First-principles data

sodium chromium tin selenide Na$_2$Cr$_2$SnSe$_6$ [C2/m]; DFT (r2SCAN); mean Bader charge (Na): 0.86 e; mean Bader charge (Cr): 1.29 e; mean Bader charge (Sn): 1.40 e; mean Bader charge (Se): -0.95 e
Sr$_2$MgNiSn$_6$ intermetallic [P$\bar{3}$m1]; DFT (r2SCAN); mean Bader charge (Sr): 1.37 e; mean Bader charge (Mg): 1.51 e; mean Bader charge (Ni): -0.44 e; mean Bader charge (Sn): -0.64 e
SrRhAsF [P4/nmm]; DFT (r2SCAN); mean Bader charge (Sr): 1.60 e; mean Bader charge (Rh): -0.31 e; mean Bader charge (As): -0.42 e; mean Bader charge (F): -0.87 e
HfNbCAs [P63mc]; DFT (r2SCAN); mean Bader charge (Hf): 1.81 e; mean Bader charge (Nb): 1.50 e; mean Bader charge (C): -2.04 e; mean Bader charge (As): -1.27 e
Ag$_5$PSe$_4$Cl$_2$ [Amm2]; DFT (r2SCAN); mean Bader charge (Ag): 0.45 e; mean Bader charge (P): 0.50 e; mean Bader charge (Se): -0.37 e; mean Bader charge (Cl): -0.62 e
cesium rubidium nickel hydride CsRbNiH$_6$ [P3m1]; r2SCAN+rVV10; mean Bader charge (Cs): 0.80 e; mean Bader charge (Rb): 0.82 e; mean Bader charge (Ni): 0.42 e; mean Bader charge (H): -0.34 e
C$_6$H$_4$BClFIO$_2$ [P$\bar{1}$]; r2SCAN+rVV10; mean Bader charge (F): -0.69 e
LaBi$_2$Cu$_2$O$_4$Te$_2$ [I4/mmm]; r2SCAN+rVV10; mean Bader charge (La): 2.18 e; mean Bader charge (Bi): 1.77 e; mean Bader charge (Cu): 0.23 e; mean Bader charge (O): -1.30 e; mean Bader charge (Te): -0.50 e
HfTi$_2$ intermetallic [P$\bar{6}$2m]; DFT (r2SCAN); mean Bader charge (Hf): -0.52 e
rubidium neptunium zirconium selenide Rb$_3$Np$_3$ZrSe$_8$ [R$\bar{3}$m]; r2SCAN+rVV10; mean Bader charge (Rb): 0.80 e; mean Bader charge (Np): 1.79 e; mean Bader charge (Zr): 2.06 e; mean Bader charge (Se): -1.23 e
SrPtZn$_2$ intermetallic [R$\bar{3}$m]; DFT (r2SCAN); mean Bader charge (Sr): 1.41 e; mean Bader charge (Pt): -1.47 e; mean Bader charge (Zn): 0.03 e
C$_{11}$H$_{10}$ClNO$_2$S [P$\bar{1}$]; r2SCAN+rVV10; mean Bader charge (C): 0.23 e; mean Bader charge (H): 0.09 e; mean Bader charge (O): -1.19 e; mean Bader charge (N): -1.27 e; mean Bader charge (S): 0.52 e; mean Bader charge (Cl): -0.30 e